La$_{2}$Ni$_{4}$AgAs$_{3}$ (lanthanum nickel silver arsenide) in P$\bar{4}$m2, tetragonal was studied in r2SCAN meta-GGA, where its real dielectric function ε$_{1}$(633 nm) equals 2.9 and its optical dielectric constant (imaginary part, 633 nm) equals 17.
Within RPA@r2SCAN, the Zr-Ir-Ag-Al compound ZrIrAgAl in F$\bar{4}$3m, cubic (remark: doubtful: it includes the strain energy of another functional's geometry) is found to have a heat of formation of -0.53 eV/atom.